Computed values

We ran DFT-PBEsol on KLiCdSe2 [P3m1] and found that its lowest Γ-point phonon frequency excluding acoustic modes (imaginary reported as negative) is 60.27 cm⁻¹.